{"compound": "(C6H8N4)I2", "space_group": "C2/m", "method": "r²SCAN+rVV10", "phonon entropy S_ph(50 K) [J/(mol K)]": 52, "phonon entropy S_ph(100 K) [J/(mol K)]": 116, "phonon entropy S_ph(200 K) [J/(mol K)]": 204, "phonon entropy S_ph(298 K) [J/(mol K)]": 274, "phonon entropy S_ph(600 K) [J/(mol K)]": 456, "phonon entropy S_ph(1000 K) [J/(mol K)]": 638}
{"compound": "trigonal O₆SnTeZn", "space_group": "P321, #150", "method": "r2SCAN", "phonon entropy S_ph(50 K) [J/(mol K)]": 9.0, "phonon entropy S_ph(100 K) [J/(mol K)]": 38.7, "phonon entropy S_ph(200 K) [J/(mol K)]": 103.5, "phonon entropy S_ph(298 K) [J/(mol K)]": 162.0, "phonon entropy S_ph(600 K) [J/(mol K)]": 294.3, "phonon entropy S_ph(1000 K) [J/(mol K)]": 402.3}
{"compound": "monoclinic UO₂(O₂)·4H₂O", "space_group": "C2/c, #15", "method": "r²SCAN+rVV10", "phonon entropy S_ph(50 K) [J/(mol K)]": 24, "phonon entropy S_ph(100 K) [J/(mol K)]": 70, "phonon entropy S_ph(200 K) [J/(mol K)]": 162, "phonon entropy S_ph(298 K) [J/(mol K)]": 241, "phonon entropy S_ph(600 K) [J/(mol K)]": 423, "phonon entropy S_ph(1000 K) [J/(mol K)]": 588}
{"compound": "rhombohedral AgO₆SbSr₃", "space_group": "R3̄c, #167", "method": "r2SCAN", "phonon entropy S_ph(50 K) [J/(mol K)]": 29, "phonon entropy S_ph(100 K) [J/(mol K)]": 89, "phonon entropy S_ph(200 K) [J/(mol K)]": 199, "phonon entropy S_ph(298 K) [J/(mol K)]": 285, "phonon entropy S_ph(600 K) [J/(mol K)]": 459, "phonon entropy S_ph(1000 K) [J/(mol K)]": 595}
{"compound": "Cs3Al2F9", "space_group": "P63/mmc", "method": "r2SCAN", "phonon entropy S_ph(50 K) [J/(mol K)]": 63, "phonon entropy S_ph(100 K) [J/(mol K)]": 153, "phonon entropy S_ph(200 K) [J/(mol K)]": 297, "phonon entropy S_ph(298 K) [J/(mol K)]": 406, "phonon entropy S_ph(600 K) [J/(mol K)]": 626, "phonon entropy S_ph(1000 K) [J/(mol K)]": 798}
{"compound": "orthorhombic LuMoNa₂O₈P", "space_group": "Ibca, #73", "method": "r2SCAN", "phonon entropy S_ph(50 K) [J/(mol K)]": 38, "phonon entropy S_ph(100 K) [J/(mol K)]": 99, "phonon entropy S_ph(200 K) [J/(mol K)]": 211, "phonon entropy S_ph(298 K) [J/(mol K)]": 298, "phonon entropy S_ph(600 K) [J/(mol K)]": 485, "phonon entropy S_ph(1000 K) [J/(mol K)]": 640}
{"compound": "orthorhombic BaCu₂O₄Sr", "space_group": "Amm2, #38", "method": "r2SCAN", "phonon entropy S_ph(50 K) [J/(mol K)]": 17.6, "phonon entropy S_ph(100 K) [J/(mol K)]": 60.8, "phonon entropy S_ph(200 K) [J/(mol K)]": 143.2, "phonon entropy S_ph(298 K) [J/(mol K)]": 207.2, "phonon entropy S_ph(600 K) [J/(mol K)]": 334.4, "phonon entropy S_ph(1000 K) [J/(mol K)]": 433.6}
{"compound": "hexagonal AlGd₃S₇Zn", "space_group": "P6₃, #173", "method": "r2SCAN", "phonon entropy S_ph(50 K) [J/(mol K)]": 43, "phonon entropy S_ph(100 K) [J/(mol K)]": 126, "phonon entropy S_ph(200 K) [J/(mol K)]": 269, "phonon entropy S_ph(298 K) [J/(mol K)]": 372, "phonon entropy S_ph(600 K) [J/(mol K)]": 570, "phonon entropy S_ph(1000 K) [J/(mol K)]": 720}
{"compound": "monoclinic O₅PVZn", "space_group": "C2/c, #15", "method": "r²SCAN+U", "phonon entropy S_ph(50 K) [J/(mol K)]": 14.4, "phonon entropy S_ph(100 K) [J/(mol K)]": 41.6, "phonon entropy S_ph(200 K) [J/(mol K)]": 98.4, "phonon entropy S_ph(298 K) [J/(mol K)]": 146.4, "phonon entropy S_ph(600 K) [J/(mol K)]": 256.8, "phonon entropy S_ph(1000 K) [J/(mol K)]": 350.4}
{"compound": "Ca2ZrWO6", "space_group": "P21/c", "method": "r²SCAN+U", "phonon entropy S_ph(50 K) [J/(mol K)]": 10, "phonon entropy S_ph(100 K) [J/(mol K)]": 47, "phonon entropy S_ph(200 K) [J/(mol K)]": 132, "phonon entropy S_ph(298 K) [J/(mol K)]": 205, "phonon entropy S_ph(600 K) [J/(mol K)]": 358, "phonon entropy S_ph(1000 K) [J/(mol K)]": 481}
{"compound": "Cr2O3", "space_group": "R-3c", "method": "r²SCAN+U", "phonon entropy S_ph(50 K) [J/(mol K)]": 1.0, "phonon entropy S_ph(100 K) [J/(mol K)]": 8.5, "phonon entropy S_ph(200 K) [J/(mol K)]": 36.5, "phonon entropy S_ph(298 K) [J/(mol K)]": 66.5, "phonon entropy S_ph(600 K) [J/(mol K)]": 138.5, "phonon entropy S_ph(1000 K) [J/(mol K)]": 198.5, "observed": "standard entropy 81.2 J/(mol K) (hexagonal, 298 K)"}
{"compound": "tetragonal Ca₄Sb₂Te", "space_group": "I4̄2d, #122", "method": "r²SCAN+rVV10", "phonon entropy S_ph(50 K) [J/(mol K)]": 34.3, "phonon entropy S_ph(100 K) [J/(mol K)]": 103.6, "phonon entropy S_ph(200 K) [J/(mol K)]": 205.8, "phonon entropy S_ph(298 K) [J/(mol K)]": 271.6, "phonon entropy S_ph(600 K) [J/(mol K)]": 391.3, "phonon entropy S_ph(1000 K) [J/(mol K)]": 480.2}
{"compound": "Pt5InSi", "space_group": "P4/mmm", "method": "r2SCAN", "phonon entropy S_ph(50 K) [J/(mol K)]": 37.8, "phonon entropy S_ph(100 K) [J/(mol K)]": 107.1, "phonon entropy S_ph(200 K) [J/(mol K)]": 205.1, "phonon entropy S_ph(298 K) [J/(mol K)]": 269.5, "phonon entropy S_ph(600 K) [J/(mol K)]": 388.5, "phonon entropy S_ph(1000 K) [J/(mol K)]": 476.7}
{"compound": "rhombohedral Ba₂N", "space_group": "R3̄m, #166", "method": "r²SCAN+rVV10", "phonon entropy S_ph(50 K) [J/(mol K)]": 23.4, "phonon entropy S_ph(100 K) [J/(mol K)]": 54.9, "phonon entropy S_ph(200 K) [J/(mol K)]": 97.8, "phonon entropy S_ph(298 K) [J/(mol K)]": 125.7, "phonon entropy S_ph(600 K) [J/(mol K)]": 176.7, "phonon entropy S_ph(1000 K) [J/(mol K)]": 214.8}
{"compound": "triclinic GaSe₂", "space_group": "P1, #1", "method": "r²SCAN+rVV10", "phonon entropy S_ph(50 K) [J/(mol K)]": 17.4, "phonon entropy S_ph(100 K) [J/(mol K)]": 43.8, "phonon entropy S_ph(200 K) [J/(mol K)]": 84.9, "phonon entropy S_ph(298 K) [J/(mol K)]": 112.5, "phonon entropy S_ph(600 K) [J/(mol K)]": 163.2, "phonon entropy S_ph(1000 K) [J/(mol K)]": 201.0}
{"compound": "tetragonal BiGa₂Se₄", "space_group": "P4/nnc, #126", "method": "r²SCAN+rVV10", "phonon entropy S_ph(50 K) [J/(mol K)]": 44.1, "phonon entropy S_ph(100 K) [J/(mol K)]": 109.9, "phonon entropy S_ph(200 K) [J/(mol K)]": 207.9, "phonon entropy S_ph(298 K) [J/(mol K)]": 272.3, "phonon entropy S_ph(600 K) [J/(mol K)]": 391.3, "phonon entropy S_ph(1000 K) [J/(mol K)]": 479.5}